Calculated properties

* low cristobalite (SiO2): DFT-r2SCAN frequency of the highest phonon mode 1247 cm⁻¹, maximum longitudinal phonon frequency at the Gamma point 1247 cm⁻¹, average phonon wavenumber 566 cm⁻¹, Debye temperature from the mean phonon frequency 1085 K, maximum phonon gap 251 cm⁻¹, vibrational zero-point energy 105.2 meV/atom; vs expt.: Debye temperature = 475 K (cristobalite, low-temperature limit)
* CoSc2TiO6 (cobalt scandium titanium oxide) (R3): r2SCAN+U frequency of the highest phonon mode 735 cm⁻¹, maximum longitudinal phonon frequency at the Gamma point 718 cm⁻¹, average phonon wavenumber 366 cm⁻¹, Debye temperature from the mean phonon frequency 702 K, maximum phonon gap 10 cm⁻¹, vibrational zero-point energy 68.1 meV/atom
* Sr2MgRhO6 (strontium magnesium rhodium oxide) (I4/m): DFT-r2SCAN (remark: may be too low, without LO-TO splitting) frequency of the highest phonon mode 759 cm⁻¹
* orthorhombic GaPrO3: DFT-r2SCAN frequency of the highest phonon mode 701 cm⁻¹, average phonon wavenumber 325 cm⁻¹, Debye temperature from the mean phonon frequency 624 K, maximum phonon gap 19 cm⁻¹, vibrational zero-point energy 60.5 meV/atom, specific heat capacity at constant volume cV (T = 298 K) 0.385 J g⁻¹ K⁻¹
* Al3AgAs2Se2 (P-4m2): DFT-r2SCAN frequency of the highest phonon mode 405 cm⁻¹, maximum longitudinal phonon frequency at the Gamma point 405 cm⁻¹, average phonon wavenumber 204 cm⁻¹, Debye temperature from the mean phonon frequency 391 K, maximum phonon gap 99 cm⁻¹, vibrational zero-point energy 37.9 meV/atom
* Zn4O3S (I-42m): DFT-r2SCAN frequency of the highest phonon mode 531 cm⁻¹, maximum longitudinal phonon frequency at the Gamma point 526 cm⁻¹, average phonon wavenumber 285 cm⁻¹, Debye temperature from the mean phonon frequency 547 K, maximum phonon gap 60 cm⁻¹, vibrational zero-point energy 53.0 meV/atom
* AuIr5S8 (F-43m): DFT-r2SCAN frequency of the highest phonon mode 427 cm⁻¹, average phonon wavenumber 230 cm⁻¹, Debye temperature from the mean phonon frequency 441 K, maximum phonon gap 47 cm⁻¹, vibrational zero-point energy 42.8 meV/atom, specific heat capacity at constant volume cV (T = 298 K) 0.219 J g⁻¹ K⁻¹
* Ag2BeSnSe4 (silver beryllium tin selenide) (I-42m): r2SCAN+rVV10 (remark: may be too low, without LO-TO splitting) frequency of the highest phonon mode 503 cm⁻¹
* CaYO4B (Pnma): DFT-r2SCAN frequency of the highest phonon mode 1364 cm⁻¹, maximum longitudinal phonon frequency at the Gamma point 1364 cm⁻¹, average phonon wavenumber 449 cm⁻¹, Debye temperature from the mean phonon frequency 861 K, maximum phonon gap 255 cm⁻¹, vibrational zero-point energy 83.5 meV/atom
* Ca2BiGaO6 (P21/c): DFT-r2SCAN frequency of the highest phonon mode 675 cm⁻¹, average phonon wavenumber 318 cm⁻¹, Debye temperature from the mean phonon frequency 610 K, maximum phonon gap 22 cm⁻¹, vibrational zero-point energy 59.1 meV/atom, specific heat capacity at constant volume cV (T = 298 K) 0.442 J g⁻¹ K⁻¹
* BaSr5Te6 (C2/m): r2SCAN+rVV10 frequency of the highest phonon mode 164 cm⁻¹, maximum longitudinal phonon frequency at the Gamma point 164 cm⁻¹, average phonon wavenumber 95 cm⁻¹, Debye temperature from the mean phonon frequency 182 K, maximum phonon gap 0 cm⁻¹, vibrational zero-point energy 17.7 meV/atom